Within RPBE, ordered Na₀.₅Li₀.₅NbO₃ (R3, no. 146) (remark: doubtful: this method may have relaxed the cell to another structure than the given one) is found to have a unit-cell volume (hexagonal axes, 30 atoms) of 404.2 Å³. Within PET-OMAD-S (machine-learned potential), CaMg₂Sb₂ (P3̄m1, no. 164) is found to have a unit-cell volume (Z = 1) of 138.5 Å³ and a volume per atom of 27.69 Å³. Within MACE-MPA-0+D3(BJ) (machine-learned potential), Mg₅Zn₂O₇ (C2/m, no. 12) is found to have a unit-cell volume (Z = 2) of 266.2 Å³. Within r2SCAN+U, Be₂NiAl₂GeO₈ (Pmc2₁, no. 26) is found to have a unit-cell volume of 239.7 Å³ and a number of atoms in the cell of 28. Ba₂InSbSe₅ (Cmc2₁, no. 36) was studied in DFT-PBEsol, where its unit-cell volume (36 atoms) equals 1049 Å³. Within DFT-HSE06, LaCuOSe (P4/nmm) is found to have a unit-cell volume of 146.0 Å³, a number of formula units Z of 2 and a volume per atom of 18.25 Å³. Within PET-OMat-S (machine-learned potential), AgGa₂AsSe₂ (F222, no. 22) is found to have a unit-cell volume (Z = 4) of 605.7 Å³ and a volume per atom of 25.24 Å³. HfTaMoO6 (P-31c) was studied in r2SCAN+U+rVV10, where its unit-cell volume equals 213.8 Å³ and its number of formula units Z equals 2. VIr₃ (P6₃/mmc, no. 194) was studied in MACE-MPA-0 (machine-learned potential), where its unit-cell volume (Z = 2) equals 112.3 Å³. Within MACE-MPA-0 (machine-learned potential), CoZrSi₂ (Pmn2₁, no. 31) is found to have a unit-cell volume of 112.6 Å³ and a number of formula units Z of 2. Within PET-OMat-S (machine-learned potential), ordered Hf₀.₅Zr₀.₅MoN₂ (Cm, no. 8) is found to have a unit-cell volume of 348.6 Å³, a number of atoms in the cell of 32 and a volume per atom of 10.90 Å³. Within DFT-r2SCAN, Hf₆Nb₂Mn₁₁ (P6̄m2, no. 187) is found to have a unit-cell volume (Z = 1) of 308.9 Å³ and a volume per atom of 16.26 Å³. calcium metaborate(I) was studied in DFT-HSE06, where its unit-cell volume (Z = 4) equals 312.2 Å³. IrXeF₇ (P1, no. 1) was studied in r2SCAN+D4, where its unit-cell volume equals 153.9 Å³ and its number of formula units Z equals 1. LaNi₃Pb₂ (P6/mmm, no. 191) was studied in DFT-PBE, where its unit-cell volume equals 121.9 Å³ and its number of atoms in the cell equals 6. ordered LaAu₂ZnAl₀.₅Ga₀.₅ (C222, no. 21) was studied in SOGGA, where its unit-cell volume (20 atoms) equals 404.6 Å³ and its volume per atom equals 20.23 Å³. Within DFT-r2SCAN, Ca₂Au₅Zn₁₂ (R3̄m, no. 166) is found to have a unit-cell volume (hexagonal axes, Z = 3) of 973.0 Å³ and a volume per atom of 17.07 Å³. tetragonal zirconia was studied in revPBE, where its unit-cell volume equals 70.72 Å³ and its number of formula units Z equals 2. CdHg₃S₄ (R3m, no. 160) was studied in PET-MAD-S 1.6+D3(BJ) (machine-learned potential), where its unit-cell volume (hexagonal axes) equals 612.8 Å³ and its number of formula units Z equals 3. Within DFT-PBEsol, MgP₄ (magnesium tetraphosphide) (P2₁/c, no. 14) is found to have a unit-cell volume (Z = 2) of 193.0 Å³ and a volume per atom of 19.30 Å³. Within r2SCAN+rVV10, K₅H(CN₂)₂ (P4/ncc, no. 130) is found to have a unit-cell volume of 880.3 Å³, a number of atoms in the cell of 48 and a volume per atom of 18.34 Å³. Within r2SCAN+rVV10, LiBi2AsTe2 (P-3m1) is found to have a unit-cell volume (Z = 1) of 168.9 Å³ and a volume per atom of 28.15 Å³. Within WC, Ga (gallium) (Pa3̄, no. 205) is found to have a unit-cell volume (8 atoms) of 147.2 Å³ and a volume per atom of 18.39 Å³. Within DFT-r2SCAN, ScPd8Ag2 (C2/m) is found to have a unit-cell volume (22 atoms) of 343.4 Å³. Al3N2As (Cmc21) was studied in DFT-HSE06, where its unit-cell volume (24 atoms) equals 320.8 Å³ and its volume per atom equals 13.37 Å³. Within rev-vdW-DF2, Bi₂Sb₂STe₅ (R3m, no. 160) is found to have a unit-cell volume (hexagonal axes) of 962.1 Å³ and a number of formula units Z of 3. Ca₂Al₇Ga (C222, no. 21) was studied in DFT-PBEsol, where its unit-cell volume equals 412.5 Å³, its number of formula units Z equals 2 and its volume per atom equals 20.62 Å³. TlScS2 (P63/mmc) was studied in DFT-r2SCAN, where its unit-cell volume (8 atoms) equals 185.7 Å³. Pd₃Se₂ (R32, no. 155) was studied in DFT-r2SCAN, where its unit-cell volume (hexagonal axes) equals 283.6 Å³, its number of formula units Z equals 3 and its volume per atom equals 18.90 Å³. CrMn₂ (Fd3̄m, no. 227) was studied in DFT-PBEsol, where its unit-cell volume (Z = 8) equals 261.5 Å³ and its volume per atom equals 10.90 Å³. Within DFT-HSE06, InAl₄N₃As₂ (I4̄m2, no. 119) is found to have a unit-cell volume (20 atoms) of 301.2 Å³ and a volume per atom of 15.06 Å³. Ti2CuSi4 (Cmcm) was studied in DFT-r2SCAN, where its unit-cell volume (28 atoms) equals 387.8 Å³.